Computed values

compound, symmetry, system, method, result
Ag2S3, "Fdd2, no. 43", "Ag 3d core-level photoemission, reference: silver, in space group 225", DFT-r2SCAN, EB referred to the valence-band maximum (VBM) 368.53 eV; core-level shift (CLS) 0.23 eV; initial-state contribution to the binding energy shift -0.53 eV; core-level shift due to final-state effects 0.77 eV
CuAl3P2Se2, "P-4m2, no. 115", "Se 3d core-level photoemission, reference: 2H-NbSe2, in space group 194", DFT-r2SCAN, EB referred to the valence-band maximum (VBM) 54.46 eV; core-level shift (CLS) 1.36 eV; initial-state contribution to the binding energy shift 0.51 eV; core-level shift due to final-state effects 0.85 eV
strontium dialuminate (SrAl4O7), "C2/c, no. 15", Sr 3d5/2 core-level photoemission, DFT-HSE06, EB referred to the valence-band maximum (VBM) 129.89 eV
Ga8As7P, "F-43m, no. 216", "P 2p core-level photoemission, reference: CoP, in space group 62", DFT-r2SCAN, EB referred to the valence-band maximum (VBM) 128.28 eV; core-level shift (CLS) -1.22 eV; initial-state contribution to the binding energy shift -1.57 eV; core-level shift due to final-state effects 0.36 eV
zirconium titanate (ZrTiO4), "P2/c, no. 13", "Zr 3d core-level photoemission, reference: zirconium, in space group 194", DFT-r2SCAN, EB referred to the valence-band maximum (VBM) 179.77 eV; core-level shift (CLS) 0.97 eV; initial-state contribution to the binding energy shift -0.96 eV; core-level shift due to final-state effects 1.93 eV
orthorhombic silicon(IV) selenide, "Ibam, no. 72", Se 3d5/2 core-level photoemission, DFT-HSE06, EB referred to the valence-band maximum (VBM) 52.95 eV
wurtzite boron monophosphide, -, P 2p3/2 core-level photoemission, DFT-HSE06, EB referred to the valence-band maximum (VBM) 129.48 eV
Y6WO12, "R-3, no. 148", "Y 3d core-level photoemission, reference: yttrium, in space group 194", DFT-r2SCAN, EB referred to the valence-band maximum (VBM) 154.69 eV; core-level shift (CLS) -1.11 eV; initial-state contribution to the binding energy shift -3.49 eV; core-level shift due to final-state effects 2.38 eV
Ba2VO4, "P21/c, no. 14", Ba 3d5/2 core-level photoemission, r2SCAN+U, EB referred to the valence-band maximum (VBM) 779.22 eV
delafossite LaCuO2, -, La 3d5/2 core-level photoemission, DFT-HSE06, EB referred to the valence-band maximum (VBM) 827.28 eV
dibismuth tetroxide (BiO2), "C2/c, no. 15", "O 1s core-level photoemission, reference: IrO2, in space group 136", DFT-r2SCAN, EB referred to the valence-band maximum (VBM) 527.62 eV; core-level shift (CLS) -2.38 eV; initial-state contribution to the binding energy shift -3.06 eV; core-level shift due to final-state effects 0.69 eV
BiSb3Te6, "R-3m, no. 166", "Bi 4f core-level photoemission, reference: bismuth, in space group 166", DFT-r2SCAN, EB referred to the valence-band maximum (VBM) 157.77 eV; core-level shift (CLS) 0.77 eV; initial-state contribution to the binding energy shift 0.70 eV; core-level shift due to final-state effects 0.06 eV
ilmenite nickel titanium trioxide, "R-3, no. 148", Ni 2p3/2 core-level photoemission, DFT-HSE06, EB referred to the valence-band maximum (VBM) 851.12 eV
BaAgSeF, "P4/nmm, no. 129", F 1s core-level photoemission, DFT-HSE06, EB referred to the valence-band maximum (VBM) 682.68 eV
BiMnVO5, "P-1, no. 2", V 2p3/2 core-level photoemission, DFT-HSE06, EB referred to the valence-band maximum (VBM) 514.59 eV
orthorhombic La2TiO5, -, Ti 2p3/2 core-level photoemission, DFT-HSE06, EB referred to the valence-band maximum (VBM) 454.86 eV